Computed values

Q: What does r2SCAN meta-GGA give for monoclinic Sc5SbSe5 (C2/m)?
A: The volume of the conventional unit cell is 505.6 Å³ and the number of formula units Z is 2.

Task: estimate the PET-OMat-S (machine-learned potential) result for rock-salt KBr (Fm-3m).
Answer: volume of the conventional unit cell (Z = 4) 302.7 Å³

Task: estimate the DFT (PBEsol) result for Au2Pb (Fd-3m).
Answer: volume of the conventional unit cell 503.1 Å³, number of atoms in the cell 24 and volume per atom 20.96 Å³

Task: estimate the r2SCAN meta-GGA result for tetragonal VCuAgO4 (I-4).
Answer: volume of the conventional unit cell (Z = 2) 192.5 Å³

Task: estimate the DFT (PBEsol) result for ZnAgAl2 (P4/mmm).
Answer: volume of the conventional unit cell (4 atoms) 63.46 Å³ and volume per atom 15.86 Å³

Q: What does rigid-ion Morse (force field) give for TiSiO4 (P21)?
A: The volume of the conventional unit cell (Z = 2) is 240.2 Å³ and the volume per atom is 20.02 Å³.

Task: estimate the r2SCAN+rVV10 result for orthorhombic FeGeTe3 (Pmn2_1).
Answer: volume of the conventional unit cell 1942 Å³, number of formula units Z 16 and volume per atom 24.27 Å³

Task: estimate the r2SCAN+SOC result for cubic Ge3P4 (Fd-3m).
Answer: volume of the conventional unit cell (Z = 8) 1079 Å³

Task: estimate the HSE06 hybrid DFT result for tetragonal GaAgSe2 (P4_2/m).
Answer: volume of the conventional unit cell 278.6 Å³, number of formula units Z 2 and volume per atom 34.83 Å³

Task: estimate the DFT (PBEsol) result for monoclinic Sn2Cd4Se3S5 (Pm).
Answer: volume of the conventional unit cell 375.8 Å³, number of atoms in the cell 14 and volume per atom 26.84 Å³

Task: estimate the DFT (PBEsol) result for orthorhombic VGaO4 (Cmcm).
Answer: volume of the conventional unit cell 275.9 Å³ and number of formula units Z 4

Task: estimate the PET-OMAD-S (machine-learned potential) result for Cd6Se3Te2S (Cm).
Answer: volume of the conventional unit cell (24 atoms) 706.1 Å³

Task: estimate the r2SCAN+U result for Li5Ni4AlO10 (P1).
Answer: volume of the conventional unit cell 166.0 Å³ and number of formula units Z 1

Task: estimate the DFT (PBEsol) result for tetragonal Zn2SnO3 (I-4m2).
Answer: volume of the conventional unit cell 166.4 Å³ and number of atoms in the cell 12

Q: What does DFT (PBEsol) give for rhombohedral In3AlNSb3 (R3m)?
A: The volume of the conventional unit cell (hexagonal axes, Z = 3) is 648.2 Å³.

Task: estimate the r2SCAN+U result for cubic Pu3CdTl4O12 (Im-3m).
Answer: volume of the conventional unit cell 631.2 Å³ and number of atoms in the cell 40

Q: What does WC give for hexagonal ZnAgAs (P6_3mc)?
A: The volume of the conventional unit cell (6 atoms) is 118.8 Å³.

Task: estimate the HSEsol result for Na2HgGeTe4 (I-42m).
Answer: volume of the conventional unit cell (16 atoms) 464.6 Å³ and volume per atom 29.04 Å³

Task: estimate the DFT (PBE) result for MnLi3 (P4/mmm).
Answer: volume of the conventional unit cell 66.95 Å³ and number of atoms in the cell 4

Task: estimate the r2SCAN+rVV10 result for tetragonal AlZr2CsSiTe2 (I-4m2).
Answer: volume of the conventional unit cell (Z = 2) 359.8 Å³

Q: What does AM05 give for cubic Zn2AgPt (Fm-3m)?
A: The volume of the conventional unit cell is 230.8 Å³ and the number of formula units Z is 4.

Q: What does r2SCAN meta-GGA give for MnCu4Sn (F-43m)?
A: The volume of the conventional unit cell is 331.9 Å³, the number of formula units Z is 4 and the volume per atom is 13.83 Å³.

Q: What does optPBE-vdW give for zinc-blende BeS (F-43m)?
A: The volume of the conventional unit cell is 117.2 Å³ and the number of atoms in the cell is 8.

Q: What does r2SCAN meta-GGA give for monoclinic Zn2SiGeP4 (Pm)?
A: The volume of the conventional unit cell is 156.5 Å³ and the number of formula units Z is 1.